Simulation summary

[r2SCAN] Mg₅Ta₄O₁₅ [P3]: calculated band gap Eg = 4.37 eV
[HSE06] Ga4N2AsSb [Pmm2] (remark: without LO-TO splitting): highest-frequency Γ mode without LO–TO splitting = 652 cm^-1
[r2SCAN] CuHg2InS4 [I-4]: ρ_calc = 6.26 g/cm3, decomposition energy ΔEd (compound minus competing phases) = 10 meV/atom, cohesive energy (E_coh) = 2.80 eV/atom
[r2SCAN] RhCu₃Al₆ [P3m1] (remark: metallic, and in good metals electrons carry most of the heat): bulk modulus divided by modulus of rigidity = 1.50, longitudinal wave speed cL = 6.84 km s⁻¹, S-wave velocity VS = 4.06 km s⁻¹, average speed of sound = 4.50 km s⁻¹, Debye temp. = 546 K, minimum lattice thermal conductivity = 1.4 W/mK